Calculations on Zn3S2Se (#186) (pressure: 4 GPa) with SevenNet-l3i5 (machine-learned potential) yield a V/N of 20.3 A^3/atom.
Calculations on CsAg2MoBr8 (P-1) with r²SCAN+U+rVV10 yield an E_hull of 62 meV atom⁻¹ and a crystal density of 4.68 g/cm³.
With r2SCAN meta-GGA, we obtain for SrSnTeO6 (P312) a crystal density of 5.43 g/cm³, an energy above the lowest-energy combination of other phases of -28 meV atom⁻¹ and a cohesive energy (E_coh) of 4.67 eV atom⁻¹.
With rVV10, we obtain for Pd2TeSeO6 (#8) (uniaxially strained by +1% along [010]) a calculated energy band gap of 0.92 eV.
With B3PW91, we obtain for Ca2PtH4 (#139) a V/N of 12.4 A^3/atom.
Calculations on TbMoO4F (#14) with r2SCAN meta-GGA yield a me* of 3.70 mₑ.
Calculations on LuZn12 (I4/mmm) with r2SCAN meta-GGA yield an unscreened plasma frequency of 5.95 eV, a Fermi-surface rms average of vF of 10.8 ×10⁵ m/s, a ρ0λ product of 15.6 ×10⁻¹⁶ Ω m², a ħω_p,min of 5.24 eV, a ħω_p (max) of 7.16 eV and a ρ0λ along the best axis of 11.1 ×10⁻¹⁶ Ω m².
Calculations on a random mixed crystal of Mg0.5Sc0.5S (#225) with r2SCAN meta-GGA yield a V/N of 17.7 A^3/atom.
Calculations on In2GaN3 (Cmc21) with r2SCAN meta-GGA yield a minimum optical phonon frequency ω_min at the Γ point (imaginary modes negative) of 69.76 1/cm, a Tr(κL)/3 at room temperature of 53.92 W/m-K and a mean phonon thermal conductivity κph at room temperature, excluding phonon-isotope scattering of 55.45 W/m-K.
Calculations on BaMgZn2Al (#107) with r2SCAN meta-GGA yield a lightness in the CIE L*a*b* color space of 83, a CIELAB a* of 6, a color parameter b* of 8 and a C* (CIELAB color) of 10.
With r²SCAN with spin–orbit coupling, we obtain for electrons in TmNbO4 (C2/c) a Seebeck coefficient α for a doping density of 1e+18/cm³ at 900 K of -823 μV K⁻¹, a Seebeck coefficient α for a doping density of 1e+19/cm³ at 900 K of -624 μV K⁻¹, a Seebeck coefficient α for a doping density of 1e+20/cm³ at 900 K of -427 μV K⁻¹ and a Seebeck coefficient α for a doping density of 1e+21/cm³ at 900 K of -232 μV K⁻¹.
With a fit to the RPA's screening (on r²SCAN's bands), we obtain for NaTaO3 (#161) an inverse screening length μ of 1.35 Å⁻¹.
With HSE06 hybrid DFT, we obtain for W on Hf's site in monoclinic HfO2 (P21/c) a magnetic moment (q = +2) of 0 Bohr magnetons, a magnetic moment (q = +1) of 1 Bohr magnetons, a magnetic moment (q = 0) of 2 Bohr magnetons and a magnetic moment (q = -1) of 3 Bohr magnetons.
Calculations on ZnSiN2 (#160) with DFT (PBEsol) yield a stiffness matrix element C13 of 95.64 GPa, a stiffness matrix element C33 of 369.6 GPa, a stiffness matrix element C44 of 77.25 GPa, a VRH Poisson's ratio of 0.285, a longitudinal sound speed in the polycrystalline material of 8.015 km/s and an aggregate shear-wave velocity VS of 4.398 km/s.
With r²SCAN+rVV10, we obtain for Rb3K3CaBr8 (R-3m) a calculated energy band gap of 5.04 eV.
With r2SCAN meta-GGA, we obtain for PdAgAu2 (#123) a principal component of the electric field gradient at the silver site of -2.48 ×10²¹ V/m² and an EFG asymmetry (Ag) of 0.00.